Computed values

tetragonal SnLaCa₂ (space group No. 123)
functional: r2SCAN
electrons outside the atoms per formula unit: 0.29

LaMg11Al (space group C2/m)
functional: r2SCAN
electrons outside the atoms per formula unit: 4.39